Simulation summary

With r²SCAN, we obtain for V3PdN (Cmcm, No. 63) a unit cell volume (20 atoms) of 241.6 Å³ and a volume per atom of 12.08 Å³. Calculations on Cd4MgS5 (I-4m2, No. 119) with r2SCAN+SOC yield a cell volume of 496.0 Å³ and a number of atoms in the cell of 20. With r2SCAN+rVV10, we obtain for β-InSe a unit cell volume of 236.6 Å³ and a number of atoms in the cell of 8. Calculations on Pb3W2O9 (R-3m) with r2SCANh yield a unit-cell volume (hexagonal axes, 42 atoms) of 549.4 Å³ and a volume per atom of 13.08 Å³. With r²SCAN, we obtain for cubic Cs2AgSbBr6 a unit cell volume of 1417 Å³ and a number of atoms in the cell of 40. Calculations on Cs2ZnZrS4 (Fddd, No. 70) with r2SCAN+rVV10 yield a volume of the unit cell of 2052 Å³ and a number of atoms in the cell of 64. Calculations on ZrV2N4 (Cmcm, No. 63) with GFN1-xTB (tight binding) (remark: doubtful: it relaxed to a cell whose proportions differ from the given one's by over 8%) yield a cell volume (Z = 4) of 230.4 Å³ and a volume per atom of 8.230 Å³. Calculations on wolframite-type GaTaO4 with GGA-PBEsol yield a volume of the unit cell of 127.3 Å³ and a number of formula units Z of 2.